1. Cu6Sn5 with 3 of 12 Cu atoms replaced by Ni: r²SCAN relative volume of formation -7.92 %, enthalpy of formation from the elements -0.120 eV/atom, decomposition energy (compound minus competing phases) -0.013 eV/atom
2. cubic HfPd2Zn [Fm-3m]: r²SCAN energy above the ground-state hull 21 meV/atom, E_coh 4.69 eV per atom, density of states at the Fermi energy 0.49 per eV per atom, bare Sommerfeld coefficient 4.68 mJ/(mol K²), mass per unit volume 11.84 g/cm^3, ΔHf (incl. SOC) -0.679 eV per atom
3. Ir (iridium): Eliashberg theory (on r2SCAN's linear response, with PBEsol's spin-orbit correction) r2SCAN electronic specific heat coefficient γ, including any spin-orbit correction 2.93 mJ/(mol K²), anisotropic Eliashberg Tc (r2SCAN, with any spin-orbit correction) 0.7 K, r2SCAN electron-phonon coupling constant λ including any spin-orbit correction 0.43, isotropic Eliashberg Tc (r2SCAN, SOC-corrected where applicable) 0.6 K, clean-limit London penetration depth (r2SCAN, with any spin-orbit correction) 23 nm, ξ0 (clean limit, r2SCAN + any SOC correction) 1302 nm; vs experimental value: Sommerfeld coefficient = 3.2 mJ/(mol K²) (fcc)
4. rhombohedral LuY2Fe9 [R-3m]: PBEsol+DMFT Sommerfeld coefficient 223.1 mJ/(mol K²)
5. rhombohedral Mn6Fe7 [R-3m]: r²SCAN energy above the ground-state hull 35 meV/atom, E_coh 3.97 eV per atom, density of states at the Fermi energy 0.52 per eV per atom, bare Sommerfeld coefficient 15.9 mJ/(mol K²), mass per unit volume 7.17 g/cm^3
6. tetragonal TiTaGe [I4/mmm]: PBEsol+DMFT Sommerfeld coefficient 4.254 mJ/(mol K²)
7. Y2Ti4In3C3 [C2/c]: r²SCAN energy above the ground-state hull 85 meV/atom, E_coh 5.49 eV per atom, density of states at the Fermi energy 0.37 per eV per atom, bare Sommerfeld coefficient 10.6 mJ/(mol K²), mass per unit volume 6.15 g/cm^3
8. monoclinic La3Pd2Au4 [C2/m]: r²SCAN energy above the ground-state hull 24 meV/atom, E_coh 4.61 eV per atom, density of states at the Fermi energy 0.63 per eV per atom, bare Sommerfeld coefficient 13.32 mJ/(mol K²), mass per unit volume 10.98 g/cm^3, ΔHf (incl. SOC) -0.875 eV per atom
9. hexagonal Mg3Rh3Zn2B [P-62m]: r²SCAN energy above the ground-state hull 26 meV/atom, E_coh 3.88 eV per atom, density of states at the Fermi energy 0.23 per eV per atom, bare Sommerfeld coefficient 4.86 mJ/(mol K²), mass per unit volume 7.06 g/cm^3
10. tetragonal V3MnPd12 [P4/mmm]: r²SCAN energy above the ground-state hull 8 meV/atom, E_coh 4.45 eV per atom, density of states at the Fermi energy 0.63 per eV per atom, bare Sommerfeld coefficient 23.8 mJ/(mol K²), mass per unit volume 10.51 g/cm^3
11. cubic FeGa12 [Im-3]: PBEsol+DMFT Sommerfeld coefficient 15.51 mJ/(mol K²)
12. tetragonal FeRh2Al3 [P4/mmm]: r²SCAN energy above the ground-state hull 22 meV/atom, E_coh 5.22 eV per atom, density of states at the Fermi energy 0.33 per eV per atom, bare Sommerfeld coefficient 4.62 mJ/(mol K²), mass per unit volume 7.31 g/cm^3
13. tetragonal V4CrMn3 [P4/mmm]: r²SCAN energy above the ground-state hull 4 meV/atom, E_coh 4.15 eV per atom, density of states at the Fermi energy 0.41 per eV per atom, bare Sommerfeld coefficient 7.76 mJ/(mol K²), mass per unit volume 6.77 g/cm^3
14. LaScNi2Sn2 [P-3m1], +2.25% shear strain between [11-20] and [0001]: PBEsol+DMFT Sommerfeld coefficient 7.608 mJ/(mol K²)
15. Ag9In4 with Ga on 8 of 16 In sites: r²SCAN relative volume of formation -5.50 %, enthalpy of formation from the elements -0.0209 eV/atom, decomposition energy (compound minus competing phases) 0.012 eV/atom
16. CrB-type tantalum monoboride (TaB): r2SCAN, harmonic first phonon bandgap edge ratio f_upper/f_lower from r2SCAN (1 when no gap exists) 2.09, phonon zero-point energy computed with the r2SCAN functional 70.1 meV/atom, r2SCAN vibrational entropy at 298 K 37.0 J/(mol K)
17. YbZr2Ru3 [P4/mmm]: r²SCAN energy above the ground-state hull 3 meV/atom, E_coh 5.93 eV per atom, density of states at the Fermi energy 0.82 per eV per atom, bare Sommerfeld coefficient 11.64 mJ/(mol K²), mass per unit volume 10.27 g/cm^3, ΔHf (incl. SOC) -0.570 eV per atom
18. tetragonal MgPd4In3 [I4/mmm]: r²SCAN energy above the ground-state hull 2 meV/atom, E_coh 3.80 eV per atom, density of states at the Fermi energy 0.31 per eV per atom, bare Sommerfeld coefficient 5.84 mJ/(mol K²), mass per unit volume 9.67 g/cm^3
19. tetragonal Y2GaSi2 [P4/mbm]: r²SCAN energy above the ground-state hull 66 meV/atom, E_coh 4.82 eV per atom, density of states at the Fermi energy 0.34 per eV per atom, bare Sommerfeld coefficient 4.00 mJ/(mol K²), mass per unit volume 4.91 g/cm^3
20. rhombohedral ZnSnAsP [R3m]: r²SCAN vibrational entropy S_vib at T = 50 K 18.0 J/(mol K), vibrational entropy S_vib at T = 100 K 48.4 J/(mol K), vibrational entropy S_vib at T = 200 K 99.2 J/(mol K), vibrational entropy S_vib at T = 298 K 134.4 J/(mol K), vibrational entropy S_vib at T = 600 K 201.2 J/(mol K), vibrational entropy S_vib at T = 1000 K 251.6 J/(mol K)
21. tetragonal ordered Sn0.1Si0.9 [I-4]: GGA-PBEsol lowest ω_opt(Γ) (< 0 if imaginary) 120.1 cm-1, directionally averaged linear coefficient of thermal expansion (CTE) at 300 K 2.466 10⁻⁶/K, overall Grueneisen parameter (T = 300 K) 0.398, Cp (300 K) 20.52 J/(mol K), third-law entropy at 298.15 K 21.91 J/(mol K)
22. monoclinic SnGe2O6 [C2/c]: PBEsol, harmonic ratio of upper to lower edge frequency of the lowest phonon band gap (PBEsol, 1 if no gap) 1.02, PBEsol zero-point energy 73.0 meV/atom, vibrational entropy at 298 K (PBEsol) 177.3 J/(mol K)
23. Sc6SiS5 [C2/m]: r²SCAN energy above the ground-state hull 3 meV/atom, E_coh 5.55 eV per atom, density of states at the Fermi energy 0.42 per eV per atom, bare Sommerfeld coefficient 11.9 mJ/(mol K²), mass per unit volume 3.48 g/cm^3
24. orthorhombic Pt2HfSn [Cmcm]: r²SCAN energy above the ground-state hull 119 meV/atom, E_coh 6.15 eV per atom, density of states at the Fermi energy 0.41 per eV per atom, bare Sommerfeld coefficient 3.84 mJ/(mol K²), mass per unit volume 15.15 g/cm^3, ΔHf (incl. SOC) -0.882 eV per atom
25. Sc2Ni2Sn [P4/mbm]: r²SCAN vibrational entropy S_vib at T = 50 K 15.0 J/(mol K), vibrational entropy S_vib at T = 100 K 56.5 J/(mol K), vibrational entropy S_vib at T = 200 K 125.5 J/(mol K), vibrational entropy S_vib at T = 298 K 171.5 J/(mol K), vibrational entropy S_vib at T = 600 K 256.0 J/(mol K), vibrational entropy S_vib at T = 1000 K 319.5 J/(mol K)
26. monoclinic ScHfAu6 [C2/m]: r²SCAN energy above the ground-state hull 58 meV/atom, E_coh 4.41 eV per atom, density of states at the Fermi energy 0.39 per eV per atom, bare Sommerfeld coefficient 7.36 mJ/(mol K²), mass per unit volume 16.19 g/cm^3, ΔHf (incl. SOC) -0.568 eV per atom
27. rhombohedral La3Ni2Ir7 [R-3m]: r²SCAN energy above the ground-state hull 4 meV/atom, E_coh 6.53 eV per atom, density of states at the Fermi energy 0.91 per eV per atom, bare Sommerfeld coefficient 25.7 mJ/(mol K²), mass per unit volume 14.71 g/cm^3, ΔHf (incl. SOC) -0.618 eV per atom
28. LaNi2Al10 [Cmcm]: r²SCAN energy above the ground-state hull 48 meV/atom, E_coh 4.14 eV per atom, density of states at the Fermi energy 0.49 per eV per atom, bare Sommerfeld coefficient 14.9 mJ/(mol K²), mass per unit volume 4.20 g/cm^3
29. monoclinic Ca2GaAl2 [C2/m]: r²SCAN energy above the ground-state hull 47 meV/atom, E_coh 3.22 eV per atom, density of states at the Fermi energy 0.36 per eV per atom, bare Sommerfeld coefficient 4.30 mJ/(mol K²), mass per unit volume 2.81 g/cm^3
30. Ti4Si3GeS4 [I-42m]: PBEsol+DMFT Sommerfeld coefficient 8.00 mJ/(mol K²)
31. TaOBr2Cl [C2/m]: r2SCAN+rVV10 Cv (T = 50 K) 44.0 J/(mol K), Cv (T = 100 K) 76.0 J/(mol K), Cv (T = 200 K) 102.5 J/(mol K), Cv (T = 298 K) 112.0 J/(mol K), Cv (T = 600 K) 121.0 J/(mol K), Cv (T = 1000 K) 123.0 J/(mol K)
32. tetragonal HfTiWAu [P4/nmm]: r2SCAN, quasi-harmonic to first order, at constant pressure, with the electrons' part, if any Cp(300 K) from r2SCAN 99.2 J/(mol K)